rhombohedral Cu$_{3}$In$_{4}$ [R-3m] | r2SCAN | cell volume V (hexagonal axes, Z = 3) 389.4 Å³
tetragonal Ca$_{2}$La$_{4}$Pd$_{3}$Pt$_{3}$ [I4/mmm] | PET-MAD-S 1.6 (machine-learned potential) | conventional cell volume (24 atoms) 555.4 Å³
hexagonal LaZnGa$_{2}$AlP$_{4}$O [P6$_{3}$mc] | PBEsol | cell volume 389.4 Å³ | number of atoms in the cell 20
orthorhombic LaBiAl$_{2}$O$_{6}$ [Imm2] | HSE06 | unit-cell volume 218.6 Å³ | number of formula units Z 2 | volume per atom 10.93 Å³
Ir2Te [P63/mmc] | HISS | unit cell volume 108.9 Å³ | number of formula units Z 2 | volume per atom 18.16 Å³
rhombohedral SbAl$_{2}$B$_{2}$As$_{5}$ [R3m] | PET-OMat-S (machine-learned potential) | volume of the conventional unit cell (hexagonal axes, Z = 3) 629.5 Å³ | volume per atom 20.98 Å³
hexagonal MnFe$_{3}$ [P-6m2] | SevenNet-0 (machine-learned potential) | cell volume 43.08 Å³ | number of atoms in the cell 4
TiO2 [P6422] | SevenNet-l3i5 (machine-learned potential) | unit cell volume (9 atoms) 181.9 Å³ | volume per atom 20.21 Å³